Calculated properties

Within r²SCAN, the (110) ordered W<sub>0.5</sub>Mo<sub>0.5</sub> surface (Cmmm, No. 65) (terminated by W over Mo) is found to have a work function Φ of 4.33 eV. a-HfSiO<sub>4</sub> with a Mg<sub>3</sub>Ta overlayer was studied in r²SCAN (remark: a learned potential made the glass), where its vacuum work function of the electrode cleaved from the insulator equals 3.36 eV. Ir1 Mo1 Si1 (Pnma, No. 62) was studied in r²SCAN, where its theoretical density equals 12.35 g cm⁻³, its decomposition energy (negative if stable) equals -35 meV atom⁻¹, its E<sub>coh</sub> equals 6.37 eV per atom and its DOS at E<sub>F</sub> equals 0.27 per eV per atom. B5 Pd2 Pt12 (C2/m, No. 12) was studied in r²SCAN, where its nearest-neighbour bond length d(Pt–B) equals 2.04 Å and its nearest-neighbour bond length d(Pd–B) equals 2.24 Å. C<sub>7</sub>H<sub>6</sub>CuN<sub>5</sub> (P2<sub>1</sub>, No. 4) was studied in r2SCAN+rVV10, where its Cu 3d orbital occupancy per atom equals 9.7, its centre of gravity of the occupied Cu 3d states with respect to the top of the valence band equals -0.81 eV, its C 2p orbital occupancy per atom equals 2.5, its centre of gravity of the occupied C 2p states with respect to the top of the valence band equals -6.09 eV, its N 2p orbital occupancy per atom equals 3.1 and its centre of gravity of the occupied N 2p states with respect to the top of the valence band equals -5.43 eV. Mn1 Ni2 O6 Sb1 (P1, No. 1) was studied in r2SCAN+U, where its absolute value of the nuclear quadrupole coupling constant of antimony equals 129 MHz and its highest nuclear quadrupole resonance frequency of antimony equals 38.8 MHz. Within GGA-PBEsol, ordered Ba<sub>0.5</sub>Ca<sub>0.5</sub>Si<sub>2</sub> (I-4m2, No. 119) is found to have a (ρλ)_c of 37.88 10⁻¹⁶ Ω m². Within r2SCAN+rVV10, amorphous Ge–Te–Se (8 at.% Ge, 20 at.% Te and 72 at.% Se) (remark: a learned potential made the glass; its conductivities tend to be high) is found to have a 300 K min. thermal conductivity (Cahill-Pohl) of 0.23 W/m·K, a high-temperature minimum thermal conductivity (Cahill model) of 0.24 W/m·K, a longitudinal sound velocity of 2.08 km/s and a S-wave velocity of 1.09 km/s.